Simulation summary

Task: estimate the r²SCAN result for Ti<sub>2</sub>SbS in No. 194.
Answer: magnetic moment 0.00 μB per atom

Task: estimate the PBEsol result for CaPd<sub>2</sub>Zn<sub>3</sub> in No. 191.
Answer: magnetic moment 0.00 μB per atom

Task: estimate the r²SCAN result for wolframite-type magnesium tungsten oxide.
Answer: magnetic moment 0.00 μB per atom

Q: What does r²SCAN give for NdThOs3Si3 in Pmmn (remark: 4f moments left out)?
A: The magnetic moment is 0.00 μB per atom.

Q: What does r²SCAN give for CaVO<sub>2</sub> in No. 166?
A: The magnetic moment is 0.00 μB per atom.

Q: What does r²SCAN give for Cs<sub>4</sub>CaF<sub>6</sub> in No. 148?
A: The magnetic moment is 0.00 μB per atom.

Task: estimate the r²SCAN+U result for RbCr3TeO8 in C2/m.
Answer: magnetic moment 0.00 μB per atom

Task: estimate the HSE06+D3 result for LiZn<sub>4</sub>AsSe<sub>3</sub> in No. 186.
Answer: magnetic moment 0.00 μB per atom

Q: What does HSE06 give for NaZnAs in P4/nmm?
A: The magnetic moment is 0.00 μB per atom.

Task: estimate the r²SCAN result for K<sub>4</sub>PdSn<sub>4</sub> in No. 216.
Answer: magnetic moment 0.00 μB per atom

Task: estimate the r²SCAN result for LaZnPO in No. 186.
Answer: magnetic moment 0.00 μB per atom

Task: estimate the r²SCAN+rVV10 result for orthorhombic TlCd2AuTe3 in No. 63.
Answer: magnetic moment 0.00 μB per atom

Q: What does r²SCANh give for silver tungsten sulfide (Ag<sub>2</sub>WS<sub>4</sub>) in No. 121?
A: The magnetic moment is 0.00 μB per atom.

Task: estimate the r²SCAN result for YbCuGe in P63/mmc.
Answer: magnetic moment 0.00 μB per atom

Q: What does r²SCAN give for Sc<sub>2</sub>O<sub>2</sub>(SO<sub>4</sub>) in No. 81?
A: The magnetic moment is 0.00 μB per atom.

Task: estimate the PBE result for lead iron tantalate (Pb<sub>2</sub>FeTaO<sub>6</sub>) in No. 123 (+2% biaxial strain in the (100) plane, other dimensions held).
Answer: magnetic moment 0.43 μB per atom

Q: What does r²SCAN give for K4RhO5 in I4?
A: The magnetic moment is 0.00 μB per atom.

Q: What does PBEsol give for Cs3SbSe3 in P213?
A: The magnetic moment is 0.00 μB per atom.

Q: What does r²SCAN give for Mn<sub>2</sub>Rh<sub>4</sub>PtAlB<sub>2</sub> in No. 26?
A: The magnetic moment is 0.00 μB per atom.

Q: What does r²SCAN give for La6Pt3Cd2As7 in R3m?
A: The magnetic moment is 0.00 μB per atom.

Task: estimate the r²SCAN result for Hg<sub>4</sub>SiO<sub>4</sub> in No. 88.
Answer: magnetic moment 0.00 μB per atom

Task: estimate the HSE06 result for LiGaSe2 in I-42d.
Answer: magnetic moment 0.00 μB per atom

Q: What does r²SCAN give for Tl<sub>2</sub>TiO<sub>3</sub> in No. 62?
A: The magnetic moment is 0.00 μB per atom.

Q: What does HSEsol give for BaZnOS in Cmcm?
A: The magnetic moment is 0.00 μB per atom.